Simulation summary

a learned potential run on amorphous Si94La6 oxide finished: mass density ρm = 2.437 g/cm³, number density n = 65.87 atoms/nm³, average coordination number of the cations = 4.109
r2SCAN run on orthorhombic Al₄Ni₂IrCu [Pmm2, #25] (remark: doubtful: the k-mesh, or the interpolation on it, may be too coarse) finished: density of states N(E) averaged over approximately EF ± 0.2 eV = 0.271 states/eV per atom
r2SCAN+rVV10 run on monoclinic Pa₆P₂Te₃S [C2/m, #12] finished: E_form = -1.2 eV atom⁻¹
r2SCAN run on monoclinic ZrScS₃ [P2₁/m, #11] finished: Sc-3d N(EF) per eV per Sc atom = 0.78, Zr-4d N(EF) per eV per Zr atom = 1.59, S-3p N(EF) per eV per S atom = 0.12